r2SCAN gives RuMgScH6 [#216] a ρ of 3.98 g/cm^3, a signed distance to the hull of all other phases (positive above) of 47 meV atom⁻¹, an energy of cohesion of 3.33 eV atom⁻¹ and a total DOS at the Fermi energy of 0.32 per eV per atom.
r2SCAN gives TaMg2N3 [#12] a ρ of 7.23 g/cm^3, a signed distance to the hull of all other phases (positive above) of -205 meV atom⁻¹ and an energy of cohesion of 5.61 eV atom⁻¹.
PBE gives Zr4CeN5 [#166] a ρ of 7.47 g/cm^3, a signed distance to the hull of all other phases (positive above) of -2 meV atom⁻¹, an energy of cohesion of 7.26 eV atom⁻¹ and a total DOS at the Fermi energy of 0.48 per eV per atom.
r2SCAN gives Mn4OF6 [#137] a ρ of 4.44 g/cm^3, a signed distance to the hull of all other phases (positive above) of 11 meV atom⁻¹ and an energy of cohesion of 4.61 eV atom⁻¹.
r2SCAN gives Mn2CdTe4 [#74] a ρ of 5.88 g/cm^3, a signed distance to the hull of all other phases (positive above) of 119 meV atom⁻¹, an energy of cohesion of 2.76 eV atom⁻¹ and a total DOS at the Fermi energy of 0.40 per eV per atom.
r2SCAN+rVV10 gives MnGeTe2 [Pmn21] a ρ of 5.54 g/cm^3, a signed distance to the hull of all other phases (positive above) of 29 meV atom⁻¹ and an energy of cohesion of 3.42 eV atom⁻¹.
r2SCAN+rVV10 gives Ga2Rb2As2O7 [#164] a ρ of 4.09 g/cm^3, a signed distance to the hull of all other phases (positive above) of -5 meV atom⁻¹ and an energy of cohesion of 4.47 eV atom⁻¹.
PBE gives lithium tetraselenophosphate [#31] a ρ of 3.23 g/cm^3 and an energy of cohesion of 3.13 eV atom⁻¹.
r2SCAN gives TiZrO2 [#174] a ρ of 6.19 g/cm^3, a signed distance to the hull of all other phases (positive above) of 61 meV atom⁻¹, an energy of cohesion of 6.82 eV atom⁻¹ and a total DOS at the Fermi energy of 0.06 per eV per atom.
r2SCAN gives cubic perovskite HgRbF3 a ρ of 6.09 g/cm^3 and an energy of cohesion of 2.93 eV atom⁻¹.
r2SCAN gives zinc tellurite [#61] a ρ of 5.56 g/cm^3, a signed distance to the hull of all other phases (positive above) of 0 meV atom⁻¹ and an energy of cohesion of 3.78 eV atom⁻¹. When ZnTeO3 (Pbca) is measured, the density is 5.31 g/cm³ (experimental, not X-ray density).
r2SCAN gives Th3Lu2C [#166] a ρ of 11.20 g/cm^3, a signed distance to the hull of all other phases (positive above) of 31 meV atom⁻¹, an energy of cohesion of 5.89 eV atom⁻¹ and a total DOS at the Fermi energy of 0.91 per eV per atom.
r2SCAN gives TiCo6Ge6 [P6/mmm] a ρ of 8.50 g/cm^3, a signed distance to the hull of all other phases (positive above) of 76 meV atom⁻¹, an energy of cohesion of 4.48 eV atom⁻¹ and a total DOS at the Fermi energy of 0.43 per eV per atom.
r2SCAN gives Ir2LuB2 [#139] a ρ of 14.77 g/cm^3, a signed distance to the hull of all other phases (positive above) of 39 meV atom⁻¹, an energy of cohesion of 6.95 eV atom⁻¹ and a total DOS at the Fermi energy of 0.25 per eV per atom.
r2SCAN gives sodium tetrafluoroscandate [#125] a ρ of 3.37 g/cm^3 and an energy of cohesion of 5.26 eV atom⁻¹.
r2SCAN gives Sm-type metallic lithium a ρ of 0.55 g/cm^3, a signed distance to the hull of all other phases (positive above) of -1 meV atom⁻¹, an energy of cohesion of 1.58 eV atom⁻¹ and a total DOS at the Fermi energy of 0.46 per eV per atom. As measured, Li (bcc, Im-3m) has a density of 0.53 g/cm³ (298 K) and a cohesive energy of 38 kcal/mol.